{"compound": "gallium monosulfide", "space_group": "R-3m", "method": "r2SCANh", "unit cell volume (hexagonal axes) [Å³]": 271.6, "number of formula units Z": 6}
{"compound": "MgCuAs", "space_group": "F-43m", "method": "r²SCAN", "unit cell volume [Å³]": 202.2, "number of atoms in the cell": 12}
{"compound": "Ti3WAl2", "space_group": "P4/mmm", "method": "vdW-DF3-opt2", "cell volume V [Å³]": 95.74, "number of formula units Z": 1}
{"compound": "beta-mercuric sulfide", "space_group": "F-43m", "method": "vdW-DF-C09", "unit cell volume [Å³]": 206.6, "number of atoms in the cell": 8, "volume per atom [Å³]": 25.83}
{"compound": "KTcO(PO4)", "space_group": "C2/m", "method": "r²SCAN", "cell volume (Z = 4) [Å³]": 396.8}
{"compound": "collapsed tetragonal calcium iron arsenide", "method": "PBEsol", "unit cell volume [Å³]": 158.0, "number of formula units Z": 2}
{"compound": "Na2BaSi2O6", "space_group": "P21", "method": "r2SCAN+rVV10", "volume of the unit cell [Å³]": 303.8, "number of atoms in the cell": 22}
{"compound": "Ba3Ti2GeO9", "space_group": "Cm", "method": "r²SCAN", "volume of the unit cell (Z = 2) [Å³]": 375.9}
{"compound": "Ti3NbZn8", "space_group": "P3m1", "method": "PET-OMat-S (machine-learned potential)", "conventional cell volume (12 atoms) [Å³]": 182.4}
{"compound": "elemental silver", "method": "LDA", "cell volume V [Å³]": 64.00, "number of atoms in the cell": 4}
{"compound": "Mo3ReO12", "space_group": "P31m", "method": "r2SCAN+U", "cell volume (Z = 3) [Å³]": 716.6, "volume per atom [Å³]": 14.93}
{"compound": "Ga(NH3)2F3", "space_group": "C2/m", "method": "optB86b-vdW", "unit cell volume [Å³]": 198.2, "number of formula units Z": 2}